Crystal & Symmetry & Method & Remark & Result \\
\hline
TaMoO$_5$ & No. 12 & r²SCAN+U & the magnetic order is undecided & magnetic moment per formula unit 0.00 μB \\
LaPtP & No. 198 & r2SCAN meta-GGA & - & total magnetic moment 0.00 μB per formula unit \\
LiTiVN$_3$ & No. 44 & DFT (PBEsol) & - & magnetic moment 0.00 μB/formula unit \\
Ni$_3$In$_6$Pb & No. 59 & r2SCAN meta-GGA & - & magnetic moment per formula unit 0.00 μB \\
Sr3FeNiO6 & R-3c & PBE+U & another spin order may be lower & total magnetic moment 4.00 μB per formula unit \\
Fe$_2$Pd$_8$Sb & No. 12 & r2SCAN meta-GGA & - & total magnetic moment per formula unit 8.21 μ_B \\
Ni$_6$SbAs & No. 123 & r2SCAN meta-GGA & - & total spin moment 1.0 μB/formula unit \\
Sc$_9$C$_2$S$_8$ & No. 2 & r2SCAN meta-GGA & - & total spin moment 0.00 μB/formula unit \\